First-principles data

Calculations on CdPb3TeSe3 (Pm-3m) with HSE06 with spin-orbit coupling yield an Eg(HSE06) − Eg(HSE06+SOC) of 0.00 eV.